compound  space group  method  result
Te6BrCl2  Cm  r2SCAN+rVV10  unit cell volume (Z = 4) 1171 Å³; volume per atom 32.54 Å³
CoNi7  Fm-3m  r²SCAN  volume of the unit cell 338.2 Å³; number of formula units Z 4
Sr3CaRh6Zn2  No. 160  SG4  cell volume (hexagonal axes, 36 atoms) 660.5 Å³
BaSrH3Br  C2/m  r2SCAN+D3(BJ)  cell volume 469.2 Å³; number of atoms in the cell 24
Co2PtNi2  No. 12  SevenNet-0 (machine-learned potential)  conventional cell volume (Z = 2) 119.1 Å³
CaAu2AgAl2  P-3m1  r²SCAN  unit cell volume 118.5 Å³; number of formula units Z 1
Co3PtNi2  C2/m  EAM (force field)  unit cell volume 137.8 Å³; number of formula units Z 2
Sr2Fe2O5  C2/c  r2SCAN+rVV10  volume of the unit cell 465.1 Å³; number of formula units Z 4
Sn3Pb2Si  Cm  LAK  cell volume V (12 atoms) 443.5 Å³
HfSe2  No. 137  PBEsol+SOC  unit cell volume (6 atoms) 137.3 Å³
Hf2VSi2  No. 127  OFR2  unit cell volume 161.4 Å³; number of formula units Z 2
Mg2Sn2P3As  No. 5  PBEsol+D3(BJ)  unit cell volume (16 atoms) 396.5 Å³; volume per atom 24.78 Å³